Calculated properties

According to r2SCAN shifted to the HSE06 gap, tetragonal LiAgCl2 in I-42d, #122 has a n(0) of 1.72, a high-frequency dielectric constant ε∞ of 2.96, a refractive index at a wavelength of 589 nm of 1.75, a static electronic birefringence of 0.016, a birefringence value (Δn) at λ = 589 nm of 0.017 and an Abbe number of 37. According to HSE06 hybrid DFT, trigonal MgHg2Zn3S6 in P3m1, #156 has a theoretical bandgap of 1.9 eV.